Calculated properties

* AlB2-type zirconium diboride: WC volume of the conventional unit cell (Z = 1) 30.40 Å³
* monoclinic Al2GaLi3O6 [C2/m]: r2SCAN unit-cell volume 198.5 Å³, number of formula units Z 2
* trigonal HNi9 [P-3m1]: r2SCAN cell volume 96.60 Å³, number of formula units Z 1
* HfSeS [P3m1]: r2SCAN unit-cell volume 74.94 Å³, number of atoms in the cell 3, volume per atom 24.98 Å³
* triclinic Cl2Cu3O6Se2 [P-1]: r2SCAN volume of the unit cell (26 atoms) 409.5 Å³
* PbHgSeTe [Cm]: r2SCAN cell volume V 533.0 Å³, number of formula units Z 4
* tetragonal Cu3NiY4 [P4/mmm]: LDA cell volume V 149.0 Å³, number of formula units Z 1, volume per atom 18.63 Å³
* monoclinic AlNaO4Si [Cc]: HSE06 conventional cell volume 370.4 Å³, number of formula units Z 4
* tetragonal lanthanum(III) telluride (La2Te3) [I-42d]: r²SCAN+rVV10 conventional cell volume (Z = 16) 2699 Å³
* rhombohedral Ag3FS3Te [R3m]: r2SCAN unit cell volume (hexagonal axes, 24 atoms) 567.7 Å³
* cubic AsBr6Cs2Rb [Fm-3m]: PBEsol cell volume 1558 Å³, number of atoms in the cell 40
* orthorhombic SbSc6Se4 [Cmcm]: r²SCAN+rVV10 unit cell volume (Z = 4) 931.5 Å³
* tetragonal AsFe2Li2P [P4mm]: PBEsol volume of the unit cell 82.09 Å³, number of formula units Z 1
* rhombohedral Ce4MoO10 [R-3m]: r²SCAN+U unit cell volume (hexagonal axes) 572.4 Å³, number of atoms in the cell 45
* monoclinic BBeLi [P2_1/m]: PBE cell volume V (6 atoms) 62.64 Å³, volume per atom 10.44 Å³
* cubic GaLi2Rh [F-43m]: MACE-MPA-0 (machine-learned potential) conventional cell volume (16 atoms) 216.8 Å³, volume per atom 13.55 Å³
* rhombohedral CsLuSeTe [R3m]: PBEsol unit cell volume (hexagonal axes) 400.3 Å³, number of atoms in the cell 12
* triclinic ordered Hf0.25Zr0.75S2 [P1]: PBEsol unit-cell volume (12 atoms) 236.9 Å³
* monoclinic IrNiPd2Si4 [Pm]: PBEsol cell volume (Z = 1) 110.3 Å³, volume per atom 13.79 Å³
* rock-salt hafnium nitride: r2SCAN cell volume (Z = 4) 92.68 Å³, volume per atom 11.59 Å³
* orthorhombic BiGeNaO4 [Pnma]: r2SCAN unit cell volume (28 atoms) 409.6 Å³, volume per atom 14.63 Å³
* tetragonal As3InZn4 [P4/mmm]: PET-OMAD-S (machine-learned potential) cell volume V 159.1 Å³, number of formula units Z 1
* orthorhombic Al5GaSr4 [Amm2]: PBEsol volume of the conventional unit cell 579.5 Å³, number of formula units Z 2
* tetragonal BiCaTl2 [P4/mmm]: r²SCAN+rVV10 unit cell volume (Z = 1) 117.1 Å³